Compound	Space group	System	Method	Remark	Result
Cs$_2$MnSn$_3$O$_8$	R3m	-	DFT-HSE06	-	calculated band gap 2.13 eV
Li$_2$ZnSn	Fm$\bar{3}$m	-	r²SCAN+SOC	The undoped crystal's own electrons and holes change the coefficient by 10 μV/K or more up to 10²¹ per cm³ at 300 K, up to 10²¹ at 600 K and up to 10²¹ at 900 K, and the second set's often at heavier doping and lower temperature too. Those values hang on the overlap, and on giving electrons and holes the same relaxation time. r2SCAN can close a real gap. HSE06 gives these bands no gap	intrinsic conductivity per unit relaxation time (σ/τ) at T = 300 K 960 ×10¹⁸ per Ω m s; intrinsic conductivity per unit relaxation time (σ/τ) at T = 600 K 970 ×10¹⁸ per Ω m s; intrinsic conductivity per unit relaxation time (σ/τ) at T = 900 K 970 ×10¹⁸ per Ω m s
YMg$_7$Ni$_5$	Imm2	-	DFT-r2SCAN	-	mean atomic volume 16.5 Å³/atom
tetragonal TlSe	I4/mcm	electrons	HSE06+SOC	-	thermopower at 300 K for a doping level of 1e+18 cm⁻³ -421 μV/K; thermopower at 300 K for a doping level of 1e+19 cm⁻³ -230 μV/K; thermopower at 300 K for a doping level of 1e+20 cm⁻³ -81 μV/K; thermopower at 300 K for a doping level of 1e+21 cm⁻³ -39 μV/K